Calculated properties

Q: What does rigid-ion Morse (force field) give for ZrSiO4 (Fmmm)?
A: The conventional cell volume (Z = 8) is 1205 Å³.

Task: estimate the PBE result for KLi4TaO5 (P-1, no. 2).
Answer: conventional cell volume (Z = 2) 245.2 Å³

Q: What does r2SCAN give for elpasolite K2LiAlF6 (Fm-3m)?
A: The unit cell volume is 478.4 Å³ and the number of atoms in the cell is 40.

Q: What does SevenNet-l3i5 (machine-learned potential) give for NbMoRh2Pt2Zn2 (C222, no. 21)?
A: The cell volume is 242.8 Å³ and the number of formula units Z is 2.

Task: estimate the WC result for defect chalcopyrite cadmium thiogallate.
Answer: volume of the unit cell 313.0 Å³ and number of formula units Z 2

Q: What does PBEsol give for Hg2ZnTe3 (I-4m2, no. 119)?
A: The cell volume V (12 atoms) is 386.2 Å³.

Q: What does r2SCAN give for Sr2HgGe (Pm-3m, no. 221)?
A: The cell volume V is 476.8 Å³ and the number of formula units Z is 4.

Task: estimate the r2SCAN+rVV10 result for Cs2MnBr4 (cesium tetrabromomanganate(II)) (Pnma, no. 62).
Answer: unit-cell volume 1058 Å³ and number of atoms in the cell 28